We ran PET-OMAD-S (machine-learned potential) on trigonal Cd₂Hg₂SSe₃ (space group P3m1) and found that its mean atomic volume is 28 Å^3/atom. We ran MN15 on rhombohedral Ge₂Bi₂STe₄ (space group R3m) and found that its calculated band-gap energy is 2.0 eV. We ran r²SCAN+D3(BJ) on trigonal Zr₃SSe₅ (space group P3m1) ((0001)-plane biaxial strain: +2%, cell clamped out of plane) and found that its calculated min. direct gap is 1.196 eV. We ran dielectric-dependent PBE0 on a film of a-Ga₀.₆Be₀.₄O₀.₇₉N₀.₃₄ on gallium nitride (remark: a learned potential made the glass) and found that its calculated Eg,ins is 4.435 eV.